With PBE, we obtain for Nb3 P4 Ta1 in Pm, monoclinic a density of states within about 0.2 eV of the Fermi level of 0.693 states/eV per atom.
With a learned potential, on a structure that the potential relaxed and DFT didn't, we obtain for Ag4 O6 Te1 Zn1 in P312, trigonal a volume by a learned potential, on a structure that it relaxed and DFT didn't of 13.97 Å³ per atom, a formation energy by a learned potential, on a structure that it relaxed and DFT didn't of -0.728 eV per atom and an energy above rivals by a learned potential, on a structure that it relaxed and DFT didn't of 58 meV per atom.
With VASP (LDA), we obtain for Tl knocked out of GaP at −1.5% strain a displacement threshold of 15.2 eV, a least electron energy that displaces of 796 keV, an energy of the Frenkel pair of 6.44 eV and a pair's relaxation volume of -4.80 Å³.
With PBEsol, we obtain for Li1 Na5 S3 in Imm2, orthorhombic a formation energy of -1.1 eV/atom.
With PET-OMat, Reuss's bound at 300 K, on a structure that the potential relaxed and DFT didn't, we obtain for Co1 F4 Li1 in Cmmm, orthorhombic a Reuss bulk modulus at 300 K by a learned potential of 38.2 GPa.
Calculations on In3 Mg2 Ni4 in R-3m, rhombohedral with r2SCAN yield a formation energy of -0.2 eV/atom.
Calculations on GaGe2Br4F3 in P-6m2 with HSE06 yield a theoretical band gap of 0.4 eV.
Calculations on the (001) ThCr2Si2-type BaRh2As2 surface (terminated at a different atomic plane) with r2SCAN+rVV10 yield a surface energy of 0.9 J/m2.
With HSE06, we obtain for Lu2Zr3O9 in P1 a theoretical least direct gap of 5.85 eV.
Calculations on C32 F21 K7 Si3 in P1, triclinic with r2SCAN+rVV10 yield a theoretical least direct gap of 0.62 eV.
Calculations on Ca4SeS3 in Pm-3m with PBEsol yield a longitudinal speed of sound in a polycrystal of 6.098 km/s, a transverse speed of sound in a polycrystal of 3.638 km/s and an elastic Debye temperature of 420.5 K.
With PBEsol, we obtain for O4 Ta1 Tl3 in I-43m, cubic a mean electronic relative permittivity of 5.814, a long-wavelength refractive index (mean over directions) of 2.411 and a birefringence (extraordinary less ordinary index) of 0.000.